Al5Bi2As2Sb (R3m, #160) | r²SCAN | lowest optical phonon at the zone centre (negative if imaginary): 30.87 cm⁻¹
Mn4Nb2O9 (P-3c1, #165) | GGA-PBEsol | electronic permittivity: 9.16
TaZrC2 (P-6, #174) | HISS | computed band gap: 0.00 eV
RaAlInTe4 (I222, #23), uniaxial strain ∥ [100]: -2.4% | HSE | longest distance from Ra to its first shell of neighbours: 3.724 Å | mean transverse strain: 0.664 %
HfPdAl (Pnma, #62) | r²SCAN | field gradient Vzz (Hf): 10.8 ×10²¹ V/m² | field gradient's asymmetry (Hf): 0.71 | quadrupole coupling size (Hf): 879 MHz | highest NQR line (Hf): 178 MHz | field gradient Vzz (Pd): -4.98 ×10²¹ V/m² | field gradient's asymmetry (Pd): 0.92
YAu2Zn2 (I4/mmm, #139) | r²SCAN | resistivity times mean free path along worst axis: 12.3 ×10⁻¹⁶ Ω m²
La2Pd4Pt2Ge (I4/mmm, #139) | r²SCAN | reflectance (450 nm): 46 % | reflectance (550 nm): 46 % | reflectance (633 nm): 50 % | reflectance (650 nm): 51 %
Y2HfO5 (Cmcm, #63) | HSE | computed least direct gap: 5.94 eV | computed band gap with spin-orbit coupling: 5.79 eV | computed least direct gap with spin-orbit coupling: 5.91 eV
LaMnTeO6 (C2/c, #15) | r²SCAN+U | Curie temperature: 4.0 K | mean field temperature: 6.4 K | Curie Weiss temperature: 6.4 K | magnon bandwidth: 1.5 meV | spin wave stiffness: 3.1 meV Å² | exchange stiffness: 0.04 pJ/m
amorphous Zr–Hf–La–O–N (21.6 at.% Zr, 10 at.% Hf, 5.6 at.% La, 45.2 at.% O and 17.6 at.% N) | r²SCAN+rVV10 (remark: a learned potential made the glass) | electronic dielectric constant: 5.47 | static dielectric constant: 27.1
amorphous Si–Na–Ge–Al–O (19.6 at.% Si, 12.4 at.% Na, 5.6 at.% Ge, 2.4 at.% Al and 60.1 at.% O) | r²SCAN+rVV10 (remark: a learned potential made the glass) | density: 2.700 g/cm³ | Young's modulus: 60.770 GPa | mean coordination of the cations: 4.402 | mean bond length: 1.942 Å | formation energy: -2.639 eV/atom
Ti6IrSn (Pm-3) | r²SCAN | states at the Fermi level per eV per atom of its element (Ti 3d): 1.23 | states at the Fermi level per eV per atom of its element (Ir 5d): 0.30 | states at the Fermi level per eV per atom of its element (Sn 5s): 0.013 | states at the Fermi level per eV per atom of its element (Sn 5p): 0.15
orthorhombic Bi2Se3, Se self-interstitial | r²SCAN+rVV10 with HSE06 band edges (remark: further charges may be stable) | transition level above valence band (+4/+2): 0.21 eV | transition level below conduction band (+4/+2): 1.32 eV | transition level above valence band (+2/0): 0.66 eV | transition level below conduction band (+2/0): 0.87 eV | transition level above valence band (0/-2): 1.26 eV | transition level below conduction band (0/-2): 0.27 eV
BaCO3 (C2/c, #15) | r²SCAN | energy above hull: 28 meV/atom | cohesive energy: 6.06 eV/atom | density: 4.11 g/cm³ [observed: BaCO3 (witherite, Pnma): density = 4.31 g/cm³ (listed as specific gravity)]
Si2Ge3C (Imm2, #44), (001) biaxial strain, ε = +0.5% | HSE (remark: without LO-TO splitting) | top optical phonon: 667 cm⁻¹
BaMnF4 (I4/mcm) | r²SCAN+U | energy above hull: 81 meV/atom | density: 4.40 g/cm³ [observed: BaMnF4 (Cmc21): density = 4.59 g/cm³]
Sr6NiAu2 (R-3, #148) | r²SCAN | resistivity times mean free path along worst axis: 40.7 ×10⁻¹⁶ Ω m² | spin polarisation of current: 2 %
C10H12N2O2 (P-1, #2) | r²SCAN+rVV10 | bulk modulus: 14 GPa
Sc3Hf2N4 (C2/m) | r²SCAN | volume: 12.8 Å³ per atom
C6H20BGaO (P-1) | r²SCAN+rVV10 | mean electron mass: 1.00 electron masses
γ-MoC (P-6m2, #187), Ge substituting for Mo, sublattice concentration 1/18 | r²SCAN | density of states within about 0.4 eV of the Fermi level: 0.279 states/eV per atom
TiWO4 (Cmmm, #65) | r²SCAN+U (remark: has imaginary modes; without LO-TO splitting) | top optical phonon: 784 cm⁻¹
C6H12S2 (P-1, #2) | r²SCAN (remark: doubtful: it includes the strain energy of another functional's geometry) | energy of formation: -0.16 eV per atom
ZrCo4Au (F-43m, #216) | r²SCAN with spin–orbit coupling | orbital moments (spins along a, Zr): -0.013 μB | orbital moments (spins along a, Co): 0.080 μB | orbital moments (spins along a, Au): -0.006 μB